cubic Sr2CrGeO6 (Fm-3m, no. 225) by SevenNet-0 (machine-learned potential) => cell volume V (Z = 4) 465.9 Å³, volume per atom 11.65 Å³